Calculated properties

formula, functional, remark, vibrational entropy at 300 K [k_B per atom], zero-point energy [meV/atom]
a-As₃₂Ge₃₁Te₃₇, r²SCAN+rVV10, a learned potential made the glass, 5.10, 24.3
Co₂₁Fe₅₅P₂₄ amorphous alloy, DFT-r2SCAN, a learned potential made the glass, 3.33, 41.1
a-Si₀.₅B₀.₃₁Ti₀.₁₉O₁.₈₄₅, r²SCAN+rVV10, a learned potential made the glass, 1.78, 106
a-Zr₀.₉₄Al₀.₀₆O₁.₉₇, r²SCAN+rVV10, a learned potential made the glass, 2.21, 69.4
a-Ti₀.₇₂Si₀.₂₈O₂, r²SCAN+rVV10, a learned potential made the glass, 1.96, 83.3
amorphous Sb36Ge8Te56, r²SCAN+rVV10, a learned potential made the glass, 5.99, 17.6
amorphous Zn44In30Ga26 oxide, r²SCAN+rVV10, a learned potential made the glass, 2.66, 61.8
a-Ta₀.₃₈Al₀.₃₆Ti₀.₂₆O₂.₀₁, r²SCAN+rVV10, a learned potential made the glass, 2.08, 78.8